compound  space group  case  method  remark  result  experimental value
ordered RbGa0.5Al0.5Se2  #70  -  r2SCAN+rVV10  -  effective mass of holes in the b direction 1.0 mₑ; hole effective mass along a 1.1 mₑ; c-axis hole effective mass 7.9 mₑ  -
Cu2WS4(001)/BaSnF6(10-10) heterostructure  -  -  r2SCAN+rVV10 with HSE06 band edges  -  VBO (Cu2WS4 − BaSnF6) 4.59 eV; CBO (Cu2WS4 − BaSnF6) -0.86 eV  -
Ti3Pt2NiGa3  #189  -  PET-OMat-S (machine-learned potential)  -  bulk elastic modulus 145 GPa  -
Hf2TiN3  Immm  -  r²SCAN  -  second-order elastic constant C44 133 GPa; second-order elastic constant C55 227 GPa; second-order elastic constant C66 144 GPa  -
Al2MoF9  #164  -  r2SCAN+U  -  average volume of aluminum atoms by Bader partitioning 3.0 Å3; average volume of molybdenum atoms by Bader partitioning 12.9 Å3; average volume of fluorine atoms by Bader partitioning 14.6 Å3  -
Y2Si4CN6  P21/c  -  r²SCAN  without LO-TO splitting  maximum zone-center phonon frequency (no LO-TO splitting) 1019 1/cm  -
BaNi2Ir  #166  -  r²SCAN  -  spectral reflectance R(λ) at 450 nm 54 %; spectral reflectance R(λ) at 550 nm 56 %; spectral reflectance R(λ) at 633 nm 58 %; spectral reflectance R(λ) at 650 nm 59 %  -
NiCu3  #166  -  r²SCAN  -  Ni-site V_zz 1.08 ×10²¹ V/m²; η of the EFG at Ni 0.00; magnitude of the Ni quadrupole coupling constant 4.23 MHz; frequency of the uppermost Ni NQR line 2.11 MHz; Cu-site V_zz -1.01 ×10²¹ V/m²; η of the EFG at Cu 0.25  -
BaSr2O3  #164  negative charge carriers (e⁻)  HSE06 + spin-orbit coupling  -  thermopower at room temperature for a doping level of 1e+18 cm⁻³ -523 μV K⁻¹; thermopower at room temperature for a doping level of 1e+19 cm⁻³ -326 μV K⁻¹; thermopower at room temperature for a doping level of 1e+20 cm⁻³ -146 μV K⁻¹; thermopower at room temperature for a doping level of 1e+21 cm⁻³ -38 μV K⁻¹  -
Ti2GeO6  #72  holes in the valence band  r2SCAN + spin-orbit coupling  The holes are so heavy that they may hop rather than move in bands, which the calculation assumes  maximum power factor per unit relaxation time (PF/τ) at room temperature 12 ×10¹⁰ W/(m K² s); maximum power factor per unit relaxation time (PF/τ) at 600 K 15 ×10¹⁰ W/(m K² s); maximum power factor per unit relaxation time (PF/τ) at 900 K 15 ×10¹⁰ W/(m K² s)  -
Zn4Pd6SnPb  #12  at the lattice parameters of Mg4Pd6SnPb  SOGGA11  -  density of states within about 0.4 eV of the Fermi energy 0.412 states/eV per atom  -
Rb4SnO4  #2  negative charge carriers (e⁻)  r2SCAN + spin-orbit coupling  -  thermopower at 900 K for a doping level of 1e+18 cm⁻³ -527 μV K⁻¹; thermopower at 900 K for a doping level of 1e+19 cm⁻³ -331 μV K⁻¹; thermopower at 900 K for a doping level of 1e+20 cm⁻³ -150 μV K⁻¹  -
ordered KSn0.5Ge0.5Cl3  #146  -  HSE06  -  calculated E_gap 3.11 eV  -
Cr3Mn2N  #76  -  r²SCAN  -  unscreened plasma frequency 0.72 eV; Fermi velocity v_F (rms) 0.95 ×10⁵ m/s; electrical resistivity times electron MFP 95.4 ×10⁻¹⁶ Ω m²; lowest plasma frequency ω_p 0.72 eV; plasma frequency along the direction where it is highest 0.73 eV; resistivity–mean free path product along the best axis 89.3 ×10⁻¹⁶ Ω m²  -
RbKCdO2  #107  (001) plane strained biaxially by -3%  mBEEF  -  average electron effective mass 0.76 mₑ  -
RbClO3  #160  -  r2SCAN0  -  formation energy per atom -0.76 eV per atom  formation enthalpy = -392.4 kJ/mol (298 K)